First-principles data

At the DFT (r2SCAN) level, AlCaIr₂Ta [#119] shows an elastic stiffness C11 of 181 GPa, an elastic stiffness C12 of 124 GPa, an elastic stiffness C13 of 124 GPa, an elastic stiffness C33 of 234 GPa, an elastic stiffness C44 of 32.3 GPa and an elastic stiffness C66 of 65.1 GPa.

According to DFT (r2SCAN), InSiSr₂ [#38] has an elastic stiffness C44 of 23.7 GPa, an elastic stiffness C55 of 27.7 GPa and an elastic stiffness C66 of 35.9 GPa.

At the DFT (r2SCAN) level, Co₅Ni [#38] shows an elastic stiffness C44 of 55.3 GPa, an elastic stiffness C55 of 97.3 GPa and an elastic stiffness C66 of 92.0 GPa.

According to DFT (r2SCAN), B₄Ta₂V [#71] has an elastic stiffness C44 of 231 GPa, an elastic stiffness C55 of 224 GPa and an elastic stiffness C66 of 247 GPa.

At the DFT (r2SCAN) level, C₄CaLa₂Ru [#12] shows an elastic stiffness C44 of 62.3 GPa, an elastic stiffness C55 of 40.2 GPa, an elastic stiffness C66 of 16.1 GPa, an elastic stiffness C15 of -39.2 GPa, an elastic stiffness C25 of 11.2 GPa and an elastic stiffness C35 of 22.1 GPa.

According to DFT (r2SCAN), BaPd₂Y [#123] has an elastic stiffness C11 of 95.2 GPa, an elastic stiffness C12 of 39.9 GPa, an elastic stiffness C13 of 33.7 GPa, an elastic stiffness C33 of 106 GPa, an elastic stiffness C44 of 15.2 GPa and an elastic stiffness C66 of 21.5 GPa.

According to r2SCAN+U, Bi₂CoO₈Sb [#65] has an elastic stiffness C44 of 50.5 GPa, an elastic stiffness C55 of 86.2 GPa and an elastic stiffness C66 of 32.2 GPa.

At the DFT (r2SCAN) level, La₄N₂O₃ [#12] shows an elastic stiffness C44 of 43.2 GPa, an elastic stiffness C55 of 48.7 GPa, an elastic stiffness C66 of 21.9 GPa, an elastic stiffness C15 of -3.9 GPa, an elastic stiffness C25 of -3.3 GPa and an elastic stiffness C35 of 4.9 GPa.

According to DFT (r2SCAN), DyGeIr [#62] has an elastic stiffness C11 of 231 GPa, an elastic stiffness C12 of 75.0 GPa, an elastic stiffness C13 of 112 GPa, an elastic stiffness C22 of 246 GPa, an elastic stiffness C23 of 132 GPa and an elastic stiffness C33 of 218 GPa.

At the r2SCAN+rVV10 level, Cr₅KTe₈ [#12] shows an elastic stiffness C46 of 5.5 GPa.

At the r2SCAN+rVV10 level, CuZrF₆·4H₂O [#14] shows an elastic stiffness C44 of 10.8 GPa, an elastic stiffness C55 of 27.1 GPa, an elastic stiffness C66 of 16.6 GPa, an elastic stiffness C15 of -13.4 GPa, an elastic stiffness C25 of -7.3 GPa and an elastic stiffness C35 of -11.0 GPa.

At the DFT (r2SCAN) level, In2Si2O7 [C2/m] shows an elastic stiffness C46 of 1.2 GPa.

At the r2SCAN+rVV10 level, C₁₂H₉Cl₂N₅OZn₂ [#15] shows an elastic stiffness C46 of -0.9 GPa.

According to DFT (r2SCAN), Ga₉LaNi₂ [#191] (remark: elastically unstable) has an elastic stiffness C11 of 101 GPa, an elastic stiffness C12 of 124 GPa, an elastic stiffness C13 of 47.0 GPa, an elastic stiffness C33 of 137 GPa and an elastic stiffness C44 of 5.6 GPa.

At the DFT (r2SCAN) level, AlNi₄ZnZr₂ [#164] shows an elastic stiffness C11 of 246 GPa, an elastic stiffness C12 of 126 GPa, an elastic stiffness C13 of 111 GPa, an elastic stiffness C33 of 242 GPa, an elastic stiffness C44 of 56.1 GPa and an elastic stiffness C14 of 6.5 GPa.

At the DFT (r2SCAN) level, half-Heusler YNiBi [F-43m] shows an elastic stiffness C11 of 181 GPa, an elastic stiffness C12 of 40.8 GPa and an elastic stiffness C44 of 46.1 GPa.

At the r2SCAN+rVV10 level, Cu₂Ga₂SeTe₃ [#5] shows an elastic stiffness C11 of 99.0 GPa, an elastic stiffness C12 of 48.3 GPa, an elastic stiffness C13 of 35.7 GPa, an elastic stiffness C22 of 85.4 GPa, an elastic stiffness C23 of 49.0 GPa and an elastic stiffness C33 of 98.2 GPa.

At the DFT (r2SCAN) level, La2Ru2Sn2N [C2/m] shows an elastic stiffness C11 of 166 GPa, an elastic stiffness C12 of 58.9 GPa, an elastic stiffness C13 of 48.8 GPa, an elastic stiffness C22 of 145 GPa, an elastic stiffness C23 of 81.3 GPa and an elastic stiffness C33 of 130 GPa.

At the DFT (r2SCAN) level, AlHfTi₂ [#123] shows an elastic stiffness C11 of 153 GPa, an elastic stiffness C12 of 78.1 GPa, an elastic stiffness C13 of 79.8 GPa, an elastic stiffness C33 of 161 GPa, an elastic stiffness C44 of 85.1 GPa and an elastic stiffness C66 of 104 GPa.

According to DFT (r2SCAN), In₃TaZr₄ [#139] has an elastic stiffness C11 of 182 GPa, an elastic stiffness C12 of 42.9 GPa, an elastic stiffness C13 of 108 GPa, an elastic stiffness C33 of 123 GPa, an elastic stiffness C44 of 83.9 GPa and an elastic stiffness C66 of 23.6 GPa.

At the DFT (r2SCAN) level, AgCa₃Mg₅ [#189] shows an elastic stiffness C11 of 46.6 GPa, an elastic stiffness C12 of 20.3 GPa, an elastic stiffness C13 of 29.4 GPa, an elastic stiffness C33 of 35.7 GPa and an elastic stiffness C44 of 25.9 GPa.

At the DFT (r2SCAN) level, GaPSeS3 [P1] shows an elastic stiffness C45 of 0.3 GPa, an elastic stiffness C46 of 1.4 GPa and an elastic stiffness C56 of 0.8 GPa.

At the DFT (r2SCAN) level, GeO₈Y₄ [#62] shows an elastic stiffness C11 of 147 GPa, an elastic stiffness C12 of 94.1 GPa, an elastic stiffness C13 of 101 GPa, an elastic stiffness C22 of 233 GPa, an elastic stiffness C23 of 91.6 GPa and an elastic stiffness C33 of 283 GPa.

According to r2SCAN+rVV10, AgInSe₄Sn [#82] has an elastic stiffness C11 of 43.8 GPa, an elastic stiffness C12 of 24.5 GPa, an elastic stiffness C13 of 28.3 GPa, an elastic stiffness C33 of 46.8 GPa, an elastic stiffness C44 of 22.3 GPa and an elastic stiffness C66 of 22.2 GPa.

At the DFT (r2SCAN) level, Ca₂GaGe₄Zn₃ [#115] (remark: elastically unstable) shows an elastic stiffness C11 of 77.6 GPa, an elastic stiffness C12 of 80.6 GPa, an elastic stiffness C13 of 34.6 GPa, an elastic stiffness C33 of 141 GPa, an elastic stiffness C44 of 36.7 GPa and an elastic stiffness C66 of 19.7 GPa.

According to DFT (r2SCAN), SrLaAuO3 [Cmcm] (remark: elastically unstable) has an elastic stiffness C11 of 118 GPa, an elastic stiffness C12 of 33.4 GPa, an elastic stiffness C13 of 44.0 GPa, an elastic stiffness C22 of 64.2 GPa, an elastic stiffness C23 of 36.4 GPa and an elastic stiffness C33 of 213 GPa.

At the r2SCAN+U level, FeGe₂O₇Y [#12] shows an elastic stiffness C44 of 19.5 GPa, an elastic stiffness C55 of 58.4 GPa, an elastic stiffness C66 of 51.7 GPa, an elastic stiffness C15 of -21.9 GPa, an elastic stiffness C25 of -26.6 GPa and an elastic stiffness C35 of -10.7 GPa.

According to r2SCAN+rVV10, ScZrTe4 [P2/m] has an elastic stiffness C11 of 41.2 GPa, an elastic stiffness C12 of 17.3 GPa, an elastic stiffness C13 of 17.5 GPa, an elastic stiffness C22 of 63.0 GPa, an elastic stiffness C23 of 18.1 GPa and an elastic stiffness C33 of 64.3 GPa.

At the r2SCAN+rVV10 and r2SCAN level, BeCdTe₂ [#115] shows an elastic stiffness C11 of 84.3 GPa, an elastic stiffness C12 of 23.4 GPa, an elastic stiffness C13 of 40.9 GPa, an elastic stiffness C33 of 79.1 GPa, an elastic stiffness C44 of 27.7 GPa and an elastic stiffness C66 of 14.5 GPa.

At the r2SCAN+rVV10 level, C3H10Br3HgN [P21/c] shows an elastic stiffness C46 of 1.0 GPa.

At the r2SCAN+U level, Nb₂NiO₁₀Te₂ [#2] shows an elastic stiffness C44 of 56.5 GPa, an elastic stiffness C55 of 46.0 GPa, an elastic stiffness C66 of 61.4 GPa, an elastic stiffness C14 of 10.6 GPa, an elastic stiffness C15 of -2.0 GPa and an elastic stiffness C16 of -12.6 GPa.

According to DFT (r2SCAN), Al₄FeSc [#51] has an elastic stiffness C44 of 86.3 GPa, an elastic stiffness C55 of 71.7 GPa and an elastic stiffness C66 of 93.5 GPa.